Simulation summary

| Compound | Space group | System | Theory | Density of states N(E) averaged over approximately EF ± 0.4 eV [states/eV per atom] |
|---|---|---|---|---|
| Ir5Al7 | #156 | - | mBEEF | 0.494 |
| Hf5CuSb3 | #193 | neutral Hf vacancy (7-fold site), calculated in a cell of 36 atoms | vdW-DF-cx | 0.590 |